Computed values

At the r²SCAN with HSE06 band edges level, Li on Cd's site in Cu2CdSnS4 in Pmn21 (in the growth that favours it most) shows a defect formation energy ΔH_D,q (q = 0, E_F = E_V) of 0.78 eV and a defect formation energy ΔH_D,q (q = -1, E_F = E_V) of 0.85 eV. At the r²SCAN with HSE06 band edges level, Sn on Be's site in BeSnAsP in I212121 (in the growth that favours it most) (remark: further charges may be stable) shows a defect formation energy ΔH_D,q (q = +2, E_F = E_V) of 0.01 eV and a defect formation energy ΔH_D,q (q = 0, E_F = E_V) of 2.36 eV. At the r²SCAN with HSE06 band edges level, Al replacing Zn in Mg2CdZnO4 in I-42m (defect formation energy minimized over growth conditions) (remark: further charges may be stable) shows a defect formation energy ΔH_D,q (q = +1, E_F = E_V) of -2.44 eV and a defect formation energy ΔH_D,q (q = 0, E_F = E_V) of 0.47 eV. According to r²SCAN with HSE06 band edges, a F vacancy defect in Li2B6O9F2 in Cc (4a site at x = 0.27, y = 0.36, z = 0.15, growth conditions giving the lowest defect formation energy) (remark: further charges may be stable) has a defect formation energy ΔH_D,q (q = +1, E_F = E_V) of -3.57 eV, a defect formation energy ΔH_D,q (q = 0, E_F = E_V) of 2.32 eV and a defect formation energy ΔH_D,q (q = -1, E_F = E_V) of 9.46 eV. At the r²SCAN+rVV10 with HSE06 band edges level, O replacing Se in BiAl2Se4 in P4/nnc (defect formation energy minimized over growth conditions) shows a defect formation energy ΔH_D,q (q = 0, E_F = E_V) of 1.45 eV. According to r²SCAN with HSE06 band edges, O vacancy in Y6SeO12 in R-3 (site 18f at 0.04 0.18 0.89, in equilibrium with the phases into which the crystal would decompose) (remark: further charges may be stable) has a defect formation energy ΔH_D,q (q = +2, E_F = E_V) of -1.63 eV, a defect formation energy ΔH_D,q (q = +1, E_F = E_V) of 0.15 eV and a defect formation energy ΔH_D,q (q = 0, E_F = E_V) of 1.93 eV. At the r²SCAN with HSE06 band edges level, Fe on Zn's site in HgZnS2 in Cm (site 2a at 0.49 0 0.48, in the growth that favours it most) (remark: further charges may be stable) shows a defect formation energy ΔH_D,q (q = +1, E_F = E_V) of -0.70 eV, a defect formation energy ΔH_D,q (q = 0, E_F = E_V) of 0.24 eV and a defect formation energy ΔH_D,q (q = -1, E_F = E_V) of 2.32 eV. At the r²SCAN with HSE06 band edges level, Al on Si's site in TiFeRuSi in F-43m (in the growth that favours it most) shows a defect formation energy ΔH_D,q (q = 0, E_F = E_V) of 0.23 eV and a defect formation energy ΔH_D,q (q = -1, E_F = E_V) of 0.23 eV.